{"compound": "SnCoBi2O6", "space_group": "P2_1/c, no. 14", "method": "r²SCAN+U+rVV10", "volume per atom [Å³ per atom]": 13.1}
{"compound": "Mo2EuTlO8", "space_group": "P4/nnc, no. 126", "system": "T = 300 K", "method": "DFT (r2SCAN)", "κph [W/m·K]": 1.1, "lattice thermal conductivity without isotope scattering [W/m·K]": 1.1, "lattice thermal conductivity κL for 100 nm grains [W/m·K]": 1.0, "phonon thermal diffusivity [mm²/s]": 0.52, "heat capacity at constant volume (Cv) [MJ/(m³ K)]": 2.07, "specific-heat-weighted anharmonic phonon linewidth in percent of frequency": 4.6}
{"compound": "K2Zn3O4", "space_group": "C2/c", "method": "DFT (r2SCAN)", "modulus of rigidity [GPa]": 30, "E [GPa]": 77}
{"compound": "Mn4MgS6", "space_group": "P-1, no. 2", "method": "DFT (r2SCAN)", "principal component of the electric field gradient at the magnesium site [×10²¹ V/m²]": 1.10, "magnesium electric field gradient (EFG) asymmetry parameter": 0.13, "magnitude of e²qQ/h at the Mg site [MHz]": 5.28, "highest NQR transition frequency for Mg [MHz]": 1.58}
{"compound": "Ga3Ni2Ca4", "space_group": "C2/m, no. 12", "method": "DFT (r2SCAN)", "Fermi-level density of states [per eV per atom]": 0.46}
{"compound": "CuRuLa4", "space_group": "C2/c, no. 15", "method": "DFT (r2SCAN)", "volume per atom [Å³ per atom]": 30.5}
{"compound": "HfZrCoNi", "space_group": "Amm2", "system": "-1% biaxial strain in the (001) plane", "method": "SCAN+rVV10", "density of states within about 0.2 eV of the Fermi energy [states/eV per atom]": 0.767, "mean Fermi velocity ⟨vF⟩ [10⁵ m/s]": 2.989}
{"compound": "sinoite (disilicon dinitride oxide)", "system": "silicon–oxygen divacancy (VSi–VO)", "method": "DFT (r2SCAN)", "remark": "v_O–v_Si(-4) may not be converged; v_Si(-4) may not be converged; v_Si can rearrange into a lower defect", "binding energy (V_O^{×} + V_Si′′′′ → (V_O–V_Si)′′′′, energy released on pairing) [eV]": 1.38}